- SrAu2P4 in Fddd, orthorhombic, electrons in the conduction band: HSE06 with spin–orbit coupling peak τ-scaled power factor σS²/τ at room temperature under the constraint abs(S) ≥ 100 μV K⁻¹ 17 ×10¹⁰ W/(m K² s)
- Ag2BeSnSe4 in I-4, tetragonal, electrons in the conduction band: r2SCAN with spin–orbit coupling (remark: The undoped crystal's own electrons and holes change the coefficient by 10 μV/K or more up to 10¹⁸ per cm³ at 900 K, and the second set's often at heavier doping and lower temperature too. Those values hang on the gap, and on giving electrons and holes the same relaxation time. r2SCAN usually makes a gap too narrow. HSE06 gives these bands a gap of 1.39 eV) peak τ-scaled power factor σS²/τ at room temperature under the constraint abs(S) ≥ 100 μV K⁻¹ 1.4 ×10¹⁰ W/(m K² s), peak τ-scaled power factor σS²/τ at 600 K under the constraint abs(S) ≥ 100 μV K⁻¹ 3.8 ×10¹⁰ W/(m K² s), peak τ-scaled power factor σS²/τ at 900 K under the constraint abs(S) ≥ 100 μV K⁻¹ 17 ×10¹⁰ W/(m K² s)
- C10H8CdCl2N2 in Pban, electrons: HSE06 with spin–orbit coupling (remark: The electrons are so heavy that they may hop rather than move in bands, which the calculation assumes) peak thermoelectric power factor per relaxation time at room temperature 6.5 ×10¹⁰ W/(m K² s), peak thermoelectric power factor per relaxation time at 600 K 9.2 ×10¹⁰ W/(m K² s), peak thermoelectric power factor per relaxation time at 900 K 10 ×10¹⁰ W/(m K² s)
- BaAg2GeS4 in I-42m, tetragonal, electrons in the conduction band: r2SCAN with spin–orbit coupling peak thermoelectric power factor per relaxation time at room temperature 2.0 ×10¹⁰ W/(m K² s), peak thermoelectric power factor per relaxation time at 600 K 6.4 ×10¹⁰ W/(m K² s), peak thermoelectric power factor per relaxation time at 900 K 13 ×10¹⁰ W/(m K² s)
- Zr3Pt4Sb4 in I-42m, tetragonal, electrons in the conduction band: r2SCAN with spin–orbit coupling (remark: The undoped crystal's own electrons and holes change the coefficient by 10 μV/K or more up to 10¹⁸ per cm³ at 900 K, and the second set's often at heavier doping and lower temperature too. Those values hang on the gap, and on giving electrons and holes the same relaxation time. HSE06 gives these bands a gap of 1.31 eV) peak τ-scaled power factor σS²/τ at room temperature under the constraint abs(S) ≥ 100 μV K⁻¹ 8.3 ×10¹⁰ W/(m K² s)
- Sr2AgSbO6 in P21/c, monoclinic, electrons in the conduction band: HSE06 with spin–orbit coupling peak thermoelectric power factor per relaxation time at room temperature 26 ×10¹⁰ W/(m K² s), peak thermoelectric power factor per relaxation time at 600 K 35 ×10¹⁰ W/(m K² s), peak thermoelectric power factor per relaxation time at 900 K 40 ×10¹⁰ W/(m K² s)
- CaGe3S4 in Cmcm, orthorhombic, electrons in the conduction band: r2SCAN with spin–orbit coupling (remark: The undoped crystal's own electrons and holes change the coefficient by 10 μV/K or more up to 10¹⁸ per cm³ at 900 K, and the second set's often at heavier doping and lower temperature too. Those values hang on the gap, and on giving electrons and holes the same relaxation time. r2SCAN usually makes a gap too narrow. HSE06 gives these bands a gap of 1.10 eV) peak thermoelectric power factor per relaxation time at room temperature 18 ×10¹⁰ W/(m K² s), peak thermoelectric power factor per relaxation time at 600 K 55 ×10¹⁰ W/(m K² s), peak thermoelectric power factor per relaxation time at 900 K 93 ×10¹⁰ W/(m K² s)
- K4Be3O5 in C2/c, monoclinic, electrons in the conduction band: r2SCAN with spin–orbit coupling peak thermoelectric power factor per relaxation time at room temperature 3.0 ×10¹⁰ W/(m K² s), peak thermoelectric power factor per relaxation time at 600 K 8.0 ×10¹⁰ W/(m K² s), peak thermoelectric power factor per relaxation time at 900 K 16 ×10¹⁰ W/(m K² s)
- K4ZnAs2 in R-3m, electrons: r2SCAN with spin–orbit coupling peak thermoelectric power factor per relaxation time at room temperature 2.1 ×10¹⁰ W/(m K² s), peak thermoelectric power factor per relaxation time at 600 K 5.9 ×10¹⁰ W/(m K² s), peak thermoelectric power factor per relaxation time at 900 K 11 ×10¹⁰ W/(m K² s)
- PtGeS in Pca21, orthorhombic, electrons in the conduction band: HSE06 with spin–orbit coupling peak τ-scaled power factor σS²/τ at 600 K under the constraint abs(S) ≥ 100 μV K⁻¹ 24 ×10¹⁰ W/(m K² s)
- TaNbO5 in Cc, holes: r2SCAN with spin–orbit coupling peak thermoelectric power factor per relaxation time at room temperature 13 ×10¹⁰ W/(m K² s), peak thermoelectric power factor per relaxation time at 600 K 28 ×10¹⁰ W/(m K² s), peak thermoelectric power factor per relaxation time at 900 K 36 ×10¹⁰ W/(m K² s)
- Zn4P6N12Te in I-43m, cubic, electrons in the conduction band: HSE06 with spin–orbit coupling peak thermoelectric power factor per relaxation time at room temperature 12 ×10¹⁰ W/(m K² s), peak thermoelectric power factor per relaxation time at 600 K 31 ×10¹⁰ W/(m K² s), peak thermoelectric power factor per relaxation time at 900 K 51 ×10¹⁰ W/(m K² s)
- Ag2InAlTe4 in I-4, electrons: r2SCAN with spin–orbit coupling peak thermoelectric power factor per relaxation time at room temperature 3.2 ×10¹⁰ W/(m K² s), peak thermoelectric power factor per relaxation time at 600 K 10 ×10¹⁰ W/(m K² s), peak thermoelectric power factor per relaxation time at 900 K 18 ×10¹⁰ W/(m K² s)
- Ag2HgSnSe2S2 in Fmm2, orthorhombic, holes: r2SCAN with spin–orbit coupling (remark: The undoped crystal's own electrons and holes change the coefficient by 10 μV/K or more up to 10¹⁹ per cm³ at 300 K, up to 10²⁰ at 600 K and up to 10²⁰ at 900 K, and the second set's often at heavier doping and lower temperature too. Those values, of which some even have their sign reversed, hang on the gap, and on giving electrons and holes the same relaxation time. r2SCAN usually makes a gap too narrow. HSE06 gives these bands a gap of 0.59 eV) peak τ-scaled power factor σS²/τ at room temperature under the constraint abs(S) ≥ 100 μV K⁻¹ 12 ×10¹⁰ W/(m K² s)
- C7H2Ag2O6 in C2/c, monoclinic, holes: r2SCAN with spin–orbit coupling peak thermoelectric power factor per relaxation time at room temperature 4.6 ×10¹⁰ W/(m K² s), peak thermoelectric power factor per relaxation time at 600 K 8.4 ×10¹⁰ W/(m K² s), peak thermoelectric power factor per relaxation time at 900 K 9.8 ×10¹⁰ W/(m K² s)
- Li5Pt2H9 in I4/mcm, tetragonal, holes: HSE06 with spin–orbit coupling peak thermoelectric power factor per relaxation time at room temperature 6.5 ×10¹⁰ W/(m K² s), peak thermoelectric power factor per relaxation time at 600 K 14 ×10¹⁰ W/(m K² s), peak thermoelectric power factor per relaxation time at 900 K 20 ×10¹⁰ W/(m K² s)
- CuPt-ordered Ga0.5Al0.5As in R3m, rhombohedral, electrons in the conduction band: r2SCAN with spin–orbit coupling peak thermoelectric power factor per relaxation time at room temperature 11 ×10¹⁰ W/(m K² s), peak thermoelectric power factor per relaxation time at 600 K 43 ×10¹⁰ W/(m K² s), peak thermoelectric power factor per relaxation time at 900 K 87 ×10¹⁰ W/(m K² s)
- Ca3SiN3F in C2/c, monoclinic, electrons in the conduction band: r2SCAN with spin–orbit coupling peak thermoelectric power factor per relaxation time at room temperature 3.2 ×10¹⁰ W/(m K² s), peak thermoelectric power factor per relaxation time at 600 K 9.9 ×10¹⁰ W/(m K² s), peak thermoelectric power factor per relaxation time at 900 K 18 ×10¹⁰ W/(m K² s)
- layered perovskite Na2La2Ti3O10, electrons in the conduction band: HSE06 with spin–orbit coupling peak thermoelectric power factor per relaxation time at room temperature 4.1 ×10¹⁰ W/(m K² s), peak thermoelectric power factor per relaxation time at 600 K 7.9 ×10¹⁰ W/(m K² s), peak thermoelectric power factor per relaxation time at 900 K 11 ×10¹⁰ W/(m K² s)
- Ag2CuPSe4 in I-4, tetragonal, electrons in the conduction band: r2SCAN with spin–orbit coupling (remark: The undoped crystal's own electrons and holes change the coefficient by 10 μV/K or more up to 10¹⁸ per cm³ at 900 K, and the second set's often at heavier doping and lower temperature too. Those values hang on the gap, and on giving electrons and holes the same relaxation time. r2SCAN usually makes a gap too narrow. HSE06 gives these bands a gap of 1.22 eV) peak τ-scaled power factor σS²/τ at room temperature under the constraint abs(S) ≥ 100 μV K⁻¹ 1.2 ×10¹⁰ W/(m K² s), peak τ-scaled power factor σS²/τ at 600 K under the constraint abs(S) ≥ 100 μV K⁻¹ 3.4 ×10¹⁰ W/(m K² s)
- Bi2S6O21 in P-1, electrons: HSE06 with spin–orbit coupling (remark: The electrons are so heavy that they may hop rather than move in bands, which the calculation assumes) peak thermoelectric power factor per relaxation time at room temperature 3.5 ×10¹⁰ W/(m K² s), peak thermoelectric power factor per relaxation time at 600 K 2.9 ×10¹⁰ W/(m K² s), peak thermoelectric power factor per relaxation time at 900 K 2.4 ×10¹⁰ W/(m K² s)
- MgZnSnSe4 in I-4, tetragonal, holes: r2SCAN with spin–orbit coupling peak thermoelectric power factor per relaxation time at room temperature 9.5 ×10¹⁰ W/(m K² s), peak thermoelectric power factor per relaxation time at 600 K 30 ×10¹⁰ W/(m K² s), peak thermoelectric power factor per relaxation time at 900 K 50 ×10¹⁰ W/(m K² s)
- ZnTaO3F in P-1, electrons: HSE06 with spin–orbit coupling peak thermoelectric power factor per relaxation time at room temperature 10 ×10¹⁰ W/(m K² s), peak thermoelectric power factor per relaxation time at 600 K 20 ×10¹⁰ W/(m K² s), peak thermoelectric power factor per relaxation time at 900 K 27 ×10¹⁰ W/(m K² s)
- CuIn2PS2 in I-4m2, tetragonal, electrons in the conduction band: r2SCAN with spin–orbit coupling (remark: The undoped crystal's own electrons and holes change the coefficient by 10 μV/K or more up to 10¹⁸ per cm³ at 600 K and up to 10¹⁹ at 900 K, and the second set's often at heavier doping and lower temperature too. Those values hang on the gap, and on giving electrons and holes the same relaxation time. r2SCAN usually makes a gap too narrow. HSE06 gives these bands a gap of 0.97 eV) peak thermoelectric power factor per relaxation time at room temperature 0.96 ×10¹⁰ W/(m K² s), peak thermoelectric power factor per relaxation time at 600 K 2.9 ×10¹⁰ W/(m K² s), peak thermoelectric power factor per relaxation time at 900 K 5.9 ×10¹⁰ W/(m K² s)